DFT results

| Compound | Symmetry | Method | Result |
|---|---|---|---|
| Ga2MgPt2Zn2 | R-3m | r2SCAN | Pt–Ga nearest-neighbor distance 2.51 Å; Pt–Zn nearest-neighbor distance 2.55 Å; Mg–Zn nearest-neighbor distance 2.77 Å |
| BaPd2Ga5 | Immm | r2SCAN | Pd–Ga nearest-neighbor distance 2.39 Å; Ba–Ga nearest-neighbor distance 3.47 Å |
| Ba2NbOS3 | Immm | r2SCAN | Nb–O nearest-neighbor distance 2.02 Å; Nb–S nearest-neighbor distance 2.48 Å; Ba–S nearest-neighbor distance 3.12 Å |
| F2O5Rb12 | C2/m | r2SCAN+rVV10 | Rb–O nearest-neighbor distance 2.60 Å; Rb–F nearest-neighbor distance 2.74 Å |
| Co5Ni2Pt | Pmmn | r2SCAN | shortest Co–Co bond length 2.44 Å; Co–Ni nearest-neighbor distance 2.44 Å; Ni–Pt nearest-neighbor distance 2.52 Å |
| BaSe3Ta | P6_3/mmc | r2SCAN+rVV10 | Ta–Se nearest-neighbor distance 2.61 Å; Ba–Se nearest-neighbor distance 3.54 Å |
| HfPd6Zn5 | Cmmm | r2SCAN | Pd–Zn nearest-neighbor distance 2.63 Å; Hf–Pd nearest-neighbor distance 2.72 Å |
| Sr2Pd4Ge3Bi | P-4m2 | r2SCAN | Pd–Ge nearest-neighbor distance 2.49 Å; Pd–Bi nearest-neighbor distance 2.75 Å; Sr–Pd nearest-neighbor distance 3.37 Å |
| Li3PaPb2S6 | C2/m | r2SCAN | Li–S nearest-neighbor distance 2.55 Å; Pa–S nearest-neighbor distance 2.66 Å; Pb–S nearest-neighbor distance 2.94 Å |
| I6TeTl2 | P2_1/c | r2SCAN+rVV10 | Te–I nearest-neighbor distance 2.95 Å; Tl–I nearest-neighbor distance 3.47 Å |
| Se2Te2Ti3 | C2/m | r2SCAN | Ti–Se nearest-neighbor distance 2.53 Å; Ti–Te nearest-neighbor distance 2.82 Å |
| MnPt3Rh2 | C2/c | r2SCAN | Mn–Pt nearest-neighbor distance 2.70 Å; shortest Pt–Pt bond length 2.70 Å; Rh–Pt nearest-neighbor distance 2.71 Å |
| Al3Au7La2 | P2/m | r2SCAN | Au–Al nearest-neighbor distance 2.64 Å; La–Au nearest-neighbor distance 3.20 Å |
| AsCdCeO | P4/nmm | r2SCAN | Ce–O nearest-neighbor distance 2.39 Å; Cd–As nearest-neighbor distance 2.76 Å |
| Eu3Ge13Os4 | Pm-3n | r2SCAN | Os–Ge nearest-neighbor distance 2.50 Å; shortest Ge–Ge bond length 2.65 Å; Eu–Os nearest-neighbor distance 3.23 Å |
| Bi2InNaRb2 | Ibam | r2SCAN+rVV10 | In–Bi nearest-neighbor distance 3.00 Å; Na–Bi nearest-neighbor distance 3.24 Å; Rb–Bi nearest-neighbor distance 3.72 Å |
| Ga3Hf2Ir | Cm | r2SCAN | Ir–Ga nearest-neighbor distance 2.46 Å; shortest Ga–Ga bond length 2.52 Å; Hf–Ir nearest-neighbor distance 2.80 Å; Hf–Ga nearest-neighbor distance 2.84 Å |
| AsOSrTi | P6_3mc | r2SCAN | Ti–O nearest-neighbor distance 1.80 Å; Sr–O nearest-neighbor distance 2.55 Å; Ti–As nearest-neighbor distance 2.56 Å |
| AlRu3Sc4 | P4/mmm | r2SCAN | Sc–Ru nearest-neighbor distance 2.76 Å; Sc–Al nearest-neighbor distance 2.86 Å |
| AgCl6Np | C2/m | r2SCAN+rVV10 | Np–Cl nearest-neighbor distance 2.51 Å; Ag–Cl nearest-neighbor distance 2.65 Å |
| Pd4Sc5Zn | P4/mmm | r2SCAN | Sc–Pd nearest-neighbor distance 2.84 Å; Sc–Zn nearest-neighbor distance 2.88 Å |
| Au2InLa | Pmmn | r2SCAN | Au–In nearest-neighbor distance 2.97 Å; La–Au nearest-neighbor distance 3.14 Å |
| C28H46Pb | P-1 | r2SCAN+rVV10 | C–H nearest-neighbor distance 1.08 Å; shortest C–C bond length 1.42 Å; Pb–C nearest-neighbor distance 2.75 Å |
| ZrNi2Al3 | P6/mmm | r2SCAN | Ni–Al nearest-neighbor distance 2.44 Å; Zr–Ni nearest-neighbor distance 2.94 Å |
| PtSnZn | Pnma | r2SCAN | Pt–Zn nearest-neighbor distance 2.58 Å; Pt–Sn nearest-neighbor distance 2.64 Å |
| C19H12BrN3O2 | P-1 | r2SCAN+rVV10 | C–H nearest-neighbor distance 1.08 Å; O–N nearest-neighbor distance 1.23 Å; C–N nearest-neighbor distance 1.32 Å; shortest C–C bond length 1.38 Å; C–Br nearest-neighbor distance 1.90 Å |
| BaPb3Pt | I4mm | r2SCAN | Pt–Pb nearest-neighbor distance 2.70 Å; Ba–Pb nearest-neighbor distance 3.73 Å |
| GaMn2NNi | P4/mmm | r2SCAN | Ni–N nearest-neighbor distance 1.92 Å; Mn–N nearest-neighbor distance 1.95 Å; Mn–Ga nearest-neighbor distance 2.74 Å |
| MnInBrCl2 | P21/m | r2SCAN+U+rVV10 | Mn–Cl nearest-neighbor distance 2.37 Å; Mn–Br nearest-neighbor distance 2.49 Å; In–Cl nearest-neighbor distance 2.90 Å |
| In3MgPd2 | Cmcm | r2SCAN | Pd–In nearest-neighbor distance 2.70 Å; Mg–Pd nearest-neighbor distance 2.74 Å |
| Mo2O9SbTm | C2/c | r2SCAN | Mo–O nearest-neighbor distance 1.73 Å; Sb–O nearest-neighbor distance 2.00 Å; Tm–O nearest-neighbor distance 2.26 Å |
| O9Pu3Tl | P-1 | r2SCAN+U | Pu–O nearest-neighbor distance 1.85 Å; Tl–O nearest-neighbor distance 2.60 Å |